DFT results

With DFT-r2SCAN, we obtain for orthorhombic Mg<sub>5</sub>SSe<sub>4</sub> (#71) (remark: without LO-TO splitting) a highest zone-center phonon frequency of 319 cm⁻¹.
With DFT-PBEsol, we obtain for YRhNiB2C (I-4m2) (remark: without LO-TO splitting) a highest zone-center phonon frequency of 1264 cm⁻¹.
With DFT-PBEsol, we obtain for tetragonal Be<sub>2</sub>Zn<sub>3</sub>S<sub>4</sub>Se (#119) (remark: without LO-TO splitting) a highest zone-center phonon frequency of 590 cm⁻¹.
Calculations on monoclinic MoP<sub>2</sub> (#12) (at 12 GPa) with DFT-r2SCAN (remark: without LO-TO splitting) yield a highest zone-center phonon frequency of 520 cm⁻¹.
With DFT-PBEsol, we obtain for orthorhombic Ca<sub>4</sub>OS<sub>3</sub> (#31) (+1.2% shear strain between [100] and [010]) (remark: without LO-TO splitting) a highest zone-center phonon frequency of 374 cm⁻¹.
Calculations on orthorhombic La<sub>3</sub>P<sub>2</sub>Te (#71) with DFT-PBEsol (remark: without LO-TO splitting) yield a highest zone-center phonon frequency of 250 cm⁻¹.
Calculations on orthorhombic Au<sub>2</sub>SiSe<sub>3</sub> (#36) (on the lattice of Au2SiS3) with rVV10 (remark: without LO-TO splitting) yield a highest zone-center phonon frequency of 425 cm⁻¹.
With DFT-PBEsol, we obtain for orthorhombic Ba<sub>3</sub>Sn<sub>2</sub>O<sub>7</sub> (#65) (-1% biaxial strain in the (001) plane) (remark: without LO-TO splitting) a highest zone-center phonon frequency of 673 cm⁻¹.
With r²SCAN+rVV10, we obtain for orthorhombic CsCeCuS<sub>3</sub> (#63) (remark: without LO-TO splitting) a highest zone-center phonon frequency of 328 cm⁻¹.
With r²SCAN+U, we obtain for monoclinic Rb<sub>8</sub>Fe<sub>2</sub>O<sub>7</sub> (#14) (remark: without LO-TO splitting) a highest zone-center phonon frequency of 641 cm⁻¹.
Calculations on YGa6AlN8 (P-42m) with DFT-PBEsol (remark: without LO-TO splitting) yield a highest zone-center phonon frequency of 726 cm⁻¹.
With SOGGA, we obtain for defect chalcopyrite CdAl<sub>2</sub>Se<sub>4</sub> (remark: without LO-TO splitting) a highest zone-center phonon frequency of 375 cm⁻¹.
Calculations on hexagonal ZrMo<sub>2</sub>N<sub>3</sub> (#187) with PET-OMAD-S (machine-learned potential) (remark: without LO-TO splitting) yield a highest zone-center phonon frequency of 612 cm⁻¹.
Calculations on B2 TiAl (Pm-3m) with DFT-r2SCAN (remark: without LO-TO splitting) yield a highest zone-center phonon frequency of 330 cm⁻¹.
With MACE-MPA-0 (machine-learned potential), we obtain for cubic NbMn<sub>4</sub>Pb (#216) (remark: without LO-TO splitting) a highest zone-center phonon frequency of 192 cm⁻¹.
Calculations on monoclinic Th<sub>3</sub>Te<sub>3</sub>H<sub>3</sub>IBr<sub>2</sub> (#8) with SevenNet-0+D3(BJ) (machine-learned potential) (remark: without LO-TO splitting) yield a highest zone-center phonon frequency of 1004 cm⁻¹.
Calculations on rhombohedral Hf<sub>2</sub>GaC (#166) (-0.75% uniaxial strain along [11-20]) with DFT-r2SCAN (remark: without LO-TO splitting) yield a highest zone-center phonon frequency of 600 cm⁻¹.
Calculations on tetragonal Tl<sub>4</sub>SnTe<sub>3</sub> (#140) with r²SCAN+rVV10 (remark: has imaginary modes; without LO-TO splitting) yield a highest zone-center phonon frequency of 105 cm⁻¹.
With optB88-vdW, we obtain for Rb2TlRhF6 (Fm-3m) (remark: without LO-TO splitting) a highest zone-center phonon frequency of 500 cm⁻¹.
With vdW-DF-cx, we obtain for matlockite-type BaFCl (P4/nmm) (+1.2% shear strain between [001] and [110]) (remark: without LO-TO splitting) a highest zone-center phonon frequency of 296 cm⁻¹.
Calculations on rhombohedral NaIn(CO<sub>3</sub>)<sub>2</sub> (#148) with DFT-r2SCAN (remark: without LO-TO splitting) yield a highest zone-center phonon frequency of 1419 cm⁻¹.
Calculations on cubic MgNbRuIn (#216) with DFT-r2SCAN (remark: without LO-TO splitting) yield a highest zone-center phonon frequency of 313 cm⁻¹.
With DFT-r2SCAN, we obtain for orthorhombic Ca<sub>2</sub>PdF<sub>6</sub> (#64) (remark: without LO-TO splitting) a highest zone-center phonon frequency of 538 cm⁻¹.
With DFT-r2SCAN, we obtain for Co2PdPtFe8 (C2/m) (remark: without LO-TO splitting) a highest zone-center phonon frequency of 303 cm⁻¹.
With HISS, we obtain for cubic AgYScAl (#216) (remark: without LO-TO splitting) a highest zone-center phonon frequency of 257 cm⁻¹.
Calculations on cubic ZrNiCuAl (#216) (+1.5% biaxial strain in the (001) plane, other dimensions held) with DFT-HSE06 (remark: without LO-TO splitting) yield a highest zone-center phonon frequency of 267 cm⁻¹.
Calculations on rhombohedral PbAs<sub>2</sub>S<sub>4</sub> (#166) with rev-vdW-DF2 (remark: without LO-TO splitting) yield a highest zone-center phonon frequency of 293 cm⁻¹.
Calculations on tetragonal Ti<sub>2</sub>NbSi<sub>2</sub> (#127) (-1.5% uniaxial strain along [110]) with DFT-PBEsol (remark: without LO-TO splitting) yield a highest zone-center phonon frequency of 483 cm⁻¹.
Calculations on trigonal BaSrAl<sub>4</sub>O<sub>8</sub> (#162) with DFT-PBEsol (remark: without LO-TO splitting) yield a highest zone-center phonon frequency of 931 cm⁻¹.
With DFT-PBEsol, we obtain for orthorhombic NbVN<sub>2</sub> (#25) (remark: without LO-TO splitting) a highest zone-center phonon frequency of 632 cm⁻¹.
With DFT-PBEsol, we obtain for BaCu3O4 (Cmmm) (+2% biaxial strain in the (010) plane) (remark: without LO-TO splitting) a highest zone-center phonon frequency of 531 cm⁻¹.
Calculations on trigonal Hg<sub>2</sub>Be<sub>2</sub>SSe<sub>3</sub> (#156) with DFT-r2SCAN (remark: without LO-TO splitting) yield a highest zone-center phonon frequency of 606 cm⁻¹.